Compound, Space group, Method, Result
rock-salt NaBr, -, CHGNet 0.3.0+D3(BJ) (machine-learned potential), volume of the conventional unit cell (Z = 4) 204.9 Å³
orthorhombic NaMgVO₄, Cmcm, DFT-r2SCAN, volume of the conventional unit cell (Z = 4) 332.1 Å³
tetragonal MoW₃S₁₂, P4, r²SCAN+D3(BJ), unit-cell volume 382.0 Å³; number of atoms in the cell 16; volume per atom 23.88 Å³
Ti2SSe2Te, P3m1, rVV10, unit cell volume 139.2 Å³; number of atoms in the cell 6; volume per atom 23.19 Å³